Simulation summary

At the PBEsol+DMFT level, Cd<sub>2</sub>Ru in P4/mmm shows a coefficient of the T-linear term in the electronic heat capacity of 12.342 mJ/(mol K²).
According to PBEsol+DMFT, Ni<sub>4</sub>PdCo in C2/m has a coefficient of the T-linear term in the electronic heat capacity of 161.34 mJ/(mol K²).